| compound | symmetry | method | bulk modulus K [GPa] |
|---|---|---|---|
| Ac2PuO6 | Pnnm, #58 | r2SCAN | 80 |
| IrRh | P-6m2, #187 | PBEsol | 342 |